[r2SCAN meta-GGA] tetragonal In-Ga compound In3Ga2 [P4/mbm, tetragonal]: L* (CIELAB colour) = 95, CIELAB red-green coordinate a* = 0.00, b* coordinate in CIELAB colour space = 0.00, chroma C* = 0.00
[r2SCAN meta-GGA] hexagonal tantalum phosphide (Ta12P7) [P-6, hexagonal]: L* (CIELAB colour) = 80, CIELAB red-green coordinate a* = 2, b* coordinate in CIELAB colour space = 3, chroma C* = 4